Calculated properties

* copper tin sulfide (Cu$_2$SnS$_3$) (space group Imm2), under biaxial strain of +1% in the (001) plane: r2SCAN (remark: without LO-TO splitting) highest zone-center phonon 345 cm⁻¹
* Cd$_2$Na$_2$RbCsO$_4$ (space group Cm): PBEsol formation energy -1.16 eV per atom
* intermetallic Ti$_2$Sn (space group P6$_3$/mmc), under biaxial strain of -1.2% in the (10$\bar{1}$0) plane: r2SCAN lattice constant c 5.554 Å, density 6.646 g/cm³, mean distance to the nearest neighbour 2.740 Å, shortest distance from Sn to its first shell of neighbours 2.721 Å, longest distance from Sn to its first shell of neighbours 3.085 Å, strain normal to the (10-10) plane 0.817 %; vs experimental value: unstrained Ti2Sn (Ni2In type, P63/mmc): a = 4.653, c = 5.7 Å
* intermetallic Pr$_3$MnBi$_5$ (space group P6$_3$/mcm): r²SCAN+rVV10 site moments without 4f moments (Mn) 4.17 μB
* iron cobalt silicide (Fe$_2$Co$_3$Si) (space group Cmmm): r²SCAN, from the optical spectrum plasma energy of the free electrons 5.27 eV
* IrAl3 (space group P63/mmc), (0001) surface, ending in Al over IrAl: r2SCAN tensile surface stress averaged over directions 1.3 N/m
* Al$_6$Sr$_4$O$_{12}$S (space group I$\bar{4}$3m), at 300 kelvin: r2SCAN frequency below which heat is carried (50%) 91 cm-1, frequency below which heat is carried (90%) 463 cm-1
* Zr2BCl2 (space group R-3m): r²SCAN+rVV10 interband ε2 (0.5 eV) 0.00, interband ε2 (0.75 eV) 0.01, interband ε2 (1 eV) 0.31, interband ε2 (1.25 eV) 2.0, interband ε2 (1.5 eV) 4.1, interband ε2 (2 eV) 4.5
* GaIrO4 (space group I41md), (100) surface, ending in O over GaIrO2: r2SCAN tensile surface stress averaged over directions 2.2 N/m
* Cd2SeS (space group P-4m2), 4 + 4 superlattice: PBEsol lattice thermal conductivity across the c axis at 300 K 6.302 W/(m K)
* intermetallic Ba$_2$SrAg$_3$ (space group P4/mmm): r2SCAN electrons per atom (filled shells, Ba 5p) 6.0, band centre from the Fermi level (filled shells, Ba 5p) -14.39 eV, electrons per atom (filled shells, Ag 4d) 9.9, band centre from the Fermi level (filled shells, Ag 4d) -4.89 eV
* rubidium thallium lanthanum oxide (Rb$_4$TlLa$_3$O$_8$) (space group R$\bar{3}$m): r2SCAN energy above hull 37 meV/atom, cohesive energy 4.84 eV/atom, density 5.93 g/cm³, formation energy with spin-orbit coupling -2.357 eV/atom
* KNH2SeO3 (space group P21/c): r²SCAN+rVV10 mean Bader charge (K) 0.89 e, mean Bader charge (N) -1.21 e, mean Bader charge (H) 0.47 e, mean Bader charge (Se) 2.80 e, mean Bader charge (O) -1.14 e
* strontium tantalum oxide (SrTa$_2$O$_6$) (space group P4/mmm): r2SCAN mean Bader basin volume (Sr) 15.1 Å³, mean Bader basin volume (Ta) 9.1 Å³, mean Bader basin volume (O) 14.5 Å³
* intermetallic La$_4$Pt$_3$Zn (space group Pmm2): PET-OMat-S (machine-learned potential) (remark: without LO-TO splitting) highest zone-center phonon 152 cm⁻¹
* AlInCu$_2$Se$_3$S (space group P1): r2SCAN lowest optical phonon at the zone centre (negative if imaginary) 61.59 cm⁻¹
* SrMg4Pt2 (space group P42/mnm): r2SCAN interband ε2 (0.5 eV) 33, interband ε2 (0.75 eV) 23, interband ε2 (1 eV) 42, interband ε2 (1.25 eV) 38, interband ε2 (1.5 eV) 26, interband ε2 (2 eV) 14
* thallium manganese vanadium bromide (TlMnVBr$_6$) (space group C2): r²SCAN+U+rVV10 electron effective mass 2.70 electron masses
* Ta(110) deposited on ZrO$_2$(001) (baddeleyite structure): r²SCAN+rVV10 with HSE06 band edges electron barrier 1.02 eV
* Na(H3PO4)(HSO4) (space group P21), holes: r²SCAN with spin–orbit coupling (remark: The holes are so heavy that they may hop rather than move in bands, which the calculation assumes) Seebeck coefficient at 900 K (doping 1e+18 per cm³) 861 μV/K, Seebeck coefficient at 900 K (doping 1e+19 per cm³) 663 μV/K, Seebeck coefficient at 900 K (doping 1e+20 per cm³) 465 μV/K, Seebeck coefficient at 900 K (doping 1e+21 per cm³) 265 μV/K
* phosphorene/Cu$_2$WS$_4$ van der Waals heterostructure: HSE06 with r²SCAN's spin-orbit shift theoretical lower sheet's gap 2.48 eV, theoretical upper sheet's gap 1.55 eV
* Y$_6$N$_5$F (space group C2/m): r2SCAN volume 14.7 Å³ per atom
* AlCuTeSe (space group Cc), point defect N$_{Te}$, Δμ at the growth limit of lowest defect ΔH$_f$: r²SCAN with HSE06 band edges formation energy with Fermi level in mid gap 2.16 eV
* Ru$_2$B$_3$/AlN(0001) stack: r2SCAN interface energy 1.86 J/m²